Computed values

formula & space group & functional & formation energy from the elements [eV atom⁻¹] \\
\hline
Y2Zn & I4/mcm & MACE-MPA-0 (machine-learned potential) & -0.20 \\
Li2SiSe3 & Cmc21 & r²SCAN & -1.01 \\